DFT results

- ThOSe (No. 129): DFT-r2SCAN unit cell volume 115.3 Å³, number of formula units Z 2
- SrBa₂Cl₆ (No. 71): DFT-HSE06 unit cell volume 568.4 Å³, number of atoms in the cell 18
- HgCdRb₂Sb₂ (No. 187): DFT-r2SCAN conventional cell volume 224.7 Å³, number of atoms in the cell 6, volume per atom 37.45 Å³
- Mo₃Nb₂Ta (No. 164): DFT-r2SCAN cell volume V 99.96 Å³, number of atoms in the cell 6
- VInO₃ (No. 5): r2SCAN+U conventional cell volume 939.2 Å³, number of atoms in the cell 80, volume per atom 11.74 Å³
- AlPd₂NaO₆ (No. 5): r2SCAN+rVV10 volume of the unit cell (Z = 2) 247.6 Å³
- NaLi2AlF6 (P42/n): DFT-r2SCAN unit-cell volume 388.4 Å³, number of formula units Z 4, volume per atom 9.710 Å³
- AlEr₂ (No. 62): DFT-r2SCAN volume of the conventional unit cell (Z = 4) 303.8 Å³
- ZnCa₂O₂Cl₂ (No. 139): r2SCAN+rVV10 conventional cell volume 225.3 Å³, number of atoms in the cell 14
- PdNi₃Ge₄ (No. 6): DFT-PBE unit cell volume 117.3 Å³, number of atoms in the cell 8
- MgBaSe₂ (No. 160): MS2 volume of the conventional unit cell (hexagonal axes) 326.1 Å³, number of atoms in the cell 12, volume per atom 27.18 Å³
- C₂H₈ClNOSn (No. 2): rVV10 cell volume V (Z = 2) 315.7 Å³, volume per atom 11.28 Å³
- SnGe5C6 (P31m): PET-OMAD-S+D3(BJ) (machine-learned potential) unit cell volume (Z = 1) 147.4 Å³
- PtZr₃Hf₃Sb₂ (No. 189): PET-OMat-S (machine-learned potential) unit cell volume (9 atoms) 195.8 Å³
- Sn₃Ta₁₃ (No. 38): DFT-r2SCAN cell volume V 597.8 Å³, number of formula units Z 2
- SnSi₃ (No. 8): GFN1-xTB (tight binding) volume of the conventional unit cell 385.4 Å³, number of formula units Z 4